DFT results

Calculations on Sr3TbRhO6 (R-3c) (temp. 300 K) with r²SCAN yield a median mean free path of heat-carrying phonons of 28 nm, a median group velocity of heat-carrying phonons of 2.9 km s⁻¹ and a median phonon lifetime (heat-carrying modes) of 8.3 ps.
Calculations on YPd4Zn8 (I4/mmm) with r²SCAN yield a distance between the nearest palladium and zinc atoms of 2.57 Å, a nearest-neighbour Zn–Zn distance of 2.63 Å and a distance between the nearest yttrium and zinc atoms of 3.02 Å.
Calculations on Na4TlCl5 (Immm) with r2SCAN+rVV10 yield a distance between the nearest sodium and chlorine atoms of 2.73 Å and a distance between the nearest thallium and chlorine atoms of 2.94 Å.
Calculations on Mn2TeS6 (C2/m) with r2SCAN+rVV10 yield an elastic tensor component C11 of 42.8 GPa, an elastic tensor component C12 of 19.2 GPa, an elastic tensor component C13 of 39.8 GPa, an elastic tensor component C22 of 130 GPa, an elastic tensor component C23 of 17.3 GPa and an elastic tensor component C33 of 61.0 GPa.
Calculations on Dy2AsS (Pmmn) with r2SCAN+rVV10 yield a volume per atom of 22.4 Å^3/atom.
With r²SCAN, we obtain for NiPd6Sn (P4/mmm) a n(Ni 3d) per atom summed over filled states of 8.6, a Ni 3d-band center vs. EF (occupied states) of -2.38 eV, a n(Pd 4d) per atom summed over filled states of 9.4, a Pd 4d-band center vs. EF (occupied states) of -2.72 eV, a n(Sn 5s) per atom summed over filled states of 1.4 and a Sn 5s-band center vs. EF (occupied states) of -7.95 eV.
With r²SCAN, we obtain for the (105) surface of Cu4MnSe4 (I-42m) an E_surf of 0.44 J/m2.
Calculations on CsBa2Ti2F11 (I-4m2) with r2SCAN+U yield a DOS effective mass md* of the conduction band of 12 m₀, a conduction band effective density of states Nc at 300 K of 1.1e+21 cm^-3, a splitting between the lowest CB and the next like-spin CB of 0.00 eV, an opposite-spin CB edge relative to the overall CB minimum of 0.65 eV, a valence-band density-of-states effective mass of 21 m₀ and a valence band effective density of states Nv at 300 K of 2.4e+21 cm^-3.
With r2SCAN+rVV10, we obtain for RbGa3Cl8 (C2/m) a formation enthalpy of -1.49 eV/atom.
With r²SCAN, we obtain for Mg3Ag4Ge (I4/mmm) a R at λ = 450 nm of 68 %, a R at λ = 550 nm of 66 %, a R at λ = 633 nm of 66 % and a R at λ = 650 nm of 67 %.
With GGA-PBEsol, we obtain for Zr8Au4Zn3Hg (Immm) a volume per atom of 18.7 Å^3/atom.
Calculations on Ca2P2S6 (C2/m) with r2SCAN+U, scaled to measurement yield an Eem(Mn²⁺) from r²SCAN+U of 1.58 eV.
Calculations on Ge2Si3 (R-3m) with HSE (remark: doubtful: it includes the strain energy of another functional's geometry) yield a formation enthalpy of 0.02 eV/atom.
With r²SCAN, we obtain for MgRh8 (I4/mmm) a DOS(EF) of 1.35 per eV per atom.
Calculations on F_i in L-Mg2NF with r2SCAN with HSE06 band edges yield a number of unpaired electrons in the +2 charge state of 1, a number of unpaired electrons in the +1 charge state of 0.00, a number of unpaired electrons in the 0 charge state of 1 and a number of unpaired electrons in the -1 charge state of 0.00.
With r2SCAN+U, we obtain for ZrMoO4 (I41/amd) a density of 6.60 g/cc and an energy above the convex hull of competing phases of 46 meV/atom.
With HSE, we obtain for Na2HfI6 (R-3) a calculated Eg^dir of 3.12 eV, a calculated band gap with SOC of 2.73 eV and a calculated minimum direct band gap with spin-orbit coupling of 2.77 eV.
With r2SCAN+rVV10, we obtain for C14H13N5O5 (P-1) a convex hull distance ΔE_hull of 346 meV/atom, a cohesive energy of 4.94 eV/atom and a density of 1.56 g/cc.
With r²SCAN, we obtain for Gd6IrO12 (R-3) (temp. 600 K) a lattice component of thermal conductivity (κl) of 2.5 W/m·K, an isotope-pure lattice thermal conductivity (LTC) of 2.5 W/m·K, a polycrystalline lattice thermal conductivity (100 nm grain size) of 2.0 W/m·K, a phonon thermal diffusivity of 0.91 mm²/s, a volumetric heat capacity at constant volume of 2.78 MJ/(m³ K) and an anharmonic phonon line width in % of frequency (heat-capacity-weighted average) of 4.7.
Calculations on YSc2Zr2N5 (R-3m) (spin-orbit: if heavy) with r2SCAN with the coupling to phonons yield a γ (r2SCAN, with SOC correction if any) of 6.39 mJ/(mol K²).
Calculations on CuMgP2O7 (P-1) (temp. 300 K) with r²SCAN yield a median mean free path of heat-carrying phonons of 33 nm, a median group velocity of heat-carrying phonons of 3.6 km s⁻¹ and a median phonon lifetime (heat-carrying modes) of 7.3 ps.
With MACE-MPA-0 (machine-learned potential), we obtain for RbBaP (P63/mmc) a lowest zone-center optical phonon frequency (negative if imaginary) of 33.55 cm-1.
Calculations on FrYMnSe3 (Cmcm) with r2SCAN+rVV10 yield a conduction-band effective mass of 2.30 m₀.
With PBEsol+DMFT at 600 K with a fixed double counting, we obtain for MoMnP (Pnma) a percentage of magnetic-ion-derived states at the poorer edge of the DMFT gap Eg, reported as 0 if Eg is zero or set by a wide band of 0.00 %.
Calculations on Sc3FePd2 (P4/mmm) with r²SCAN yield a saturation magnetic polarisation Js of 0.14 T and an electron spin polarisation at εF of -28 %.
With r2SCAN+U, we obtain for Fr2TlCoF6 (Immm) a calculated Eg^dir of 1.70 eV and a calculated band gap with SOC of 1.65 eV.
Calculations on Ge on Zr's site next to Mg on Zr's site in monoclinic ZrO2 (P21/c) with PBE0 (remark: the host may rearrange around Ge_Zr–Mg_Zr(0)) yield a (0/-2) transition level above the valence band of 1.98 eV.
With r²SCAN, we obtain for NiPt2 (C2/m) a DOS(EF) of 0.75 per eV per atom.
With r²SCAN, we obtain for Ta4Nb3Rh (P4/mmm) a formation enthalpy of -0.15 eV/atom.
Calculations on Dy2RuB6 (Pbam) with r²SCAN yield an absorptive part of the interband relative permittivity at 3 eV of 16 and an absorptive part of the interband relative permittivity at 5 eV of 8.7.
Calculations on Rb2Pb(OH)6 (R-3) with r²SCAN yield a magnitude of the H quadrupole coupling constant of 0.256 MHz and a highest ν_NQR(H) of 0.195 MHz.
With r²SCAN, we obtain for RbIrCdIn2 (P4/mmm) a ρλ along the worst axis of 63.8 ×10⁻¹⁶ Ω m².